Calculated properties

At the r2SCAN meta-GGA level, TaRh3 (P63/mmc) shows a cell volume of 346.2 Å³, a number of atoms in the cell of 24 and a volume per atom of 14.42 Å³.
According to PET-OMat-S (machine-learned potential), tellurium-I (remark: doubtful: it relaxed to a cell whose proportions differ from the given one's by over 8%) has a unit cell volume of 105.5 Å³ and a number of atoms in the cell of 3.
At the r2SCAN meta-GGA level, Ba2Ac3As4 (R-3m) shows a unit-cell volume (hexagonal axes, Z = 3) of 1069 Å³.
At the r2SCAN meta-GGA level, La2AuC2 (C2/c) shows a volume of the unit cell of 437.0 Å³, a number of atoms in the cell of 20 and a volume per atom of 21.85 Å³.
At the GFN1-xTB (tight binding) level, Ge11C (Cm) shows a volume of the conventional unit cell (Z = 2) of 536.4 Å³.
According to MACE-MPA-0+D3(BJ) (machine-learned potential), Zn3AsCl2I (Pm) has a cell volume (7 atoms) of 188.1 Å³.
According to rev-vdW-DF2, TiMo2Se2Te4 (P-6m2) has a conventional cell volume (Z = 1) of 224.0 Å³.
According to r2SCAN meta-GGA, BaCaBe4N4 (P4/nbm) has a volume of the conventional unit cell of 237.6 Å³, a number of formula units Z of 2 and a volume per atom of 11.88 Å³.